Simulation summary

[DFT-r2SCAN] AgIrLa₂C [P4/mmm, No. 123]: density of states at the Fermi level with spin-orbit coupling = 0.36 per eV per atom
[DFT-r2SCAN] Sn₂PdLa₂ [C2/m, No. 12]: density of states at the Fermi level with spin-orbit coupling = 0.54 per eV per atom
[DFT-r2SCAN] Sn₄Ga₄Sr [P4₂/nmc, No. 137]: density of states at the Fermi level with spin-orbit coupling = 0.32 per eV per atom
[DFT-r2SCAN] La5Zn4Sn [P4/mmm]: density of states at the Fermi level with spin-orbit coupling = 0.78 per eV per atom
[DFT-r2SCAN] Ti3VIr [Pm-3m]: density of states at the Fermi level with spin-orbit coupling = 0.73 per eV per atom, spin-orbit-corrected cohesive energy E_coh = 5.48 eV atom⁻¹
[r2SCAN+rVV10] ScAuTe₂ [Amm2, No. 38]: density of states at the Fermi level with spin-orbit coupling = 0.19 per eV per atom
[DFT-r2SCAN] Pt₃VCa₂Si₄ [P-4m2, No. 115]: density of states at the Fermi level with spin-orbit coupling = 0.47 per eV per atom, spin-orbit-corrected cohesive energy E_coh = 5.17 eV atom⁻¹
[DFT-r2SCAN] ScAgSn [F-43m]: density of states at the Fermi level with spin-orbit coupling = 0.13 per eV per atom